Mg2CdPbSeTe3 (space group Pm, #6) was studied in HSE06, where its volume of the unit cell (8 atoms) equals 273.2 Å³ and its volume per atom equals 34.15 Å³.

La3Ir4Si4 (space group Immm, #71) was studied in r2SCAN, where its volume of the unit cell equals 431.2 Å³, its number of formula units Z equals 2 and its volume per atom equals 19.60 Å³.

Mn2Fe3Ni5 (space group P4/mmm, #123) was studied in r2SCAN (remark: doubtful: it relaxed to a cell whose proportions differ from the given one's by over 8%), where its volume of the unit cell equals 116.4 Å³ and its number of atoms in the cell equals 10.

Within PET-MAD-S 1.6 (machine-learned potential), barium fluorotitanate (BaTiF6) (space group Fm-3m, #225) is found to have a volume of the unit cell of 721.1 Å³ and a number of formula units Z of 4.

Within r2SCAN, Li2Cr3O6 (space group C2/m) is found to have a volume of the unit cell (22 atoms) of 207.7 Å³.

Within PBEsol, PbSn4SeTe4 (space group I4mm, #107) is found to have a volume of the unit cell of 613.2 Å³ and a number of formula units Z of 2.

Within r²SCAN+rVV10, C3H5ClN2S (space group P21/c, #14) is found to have a volume of the unit cell (48 atoms) of 574.5 Å³.

Within PBEsol, Na2AcYTe4 (space group P2/m, #10) is found to have a volume of the unit cell (Z = 1) of 265.7 Å³ and a volume per atom of 33.21 Å³.